Computed values

Crystal	Space group	Theory	Remark	Energy relative to the composition-weighted average of CsBr2 and CsI2 in their C2/m forms [meV per atom]
Br3Cs2I	#8	HSE06	doubtful: the cell and its end members may not have kept one structure	-44.60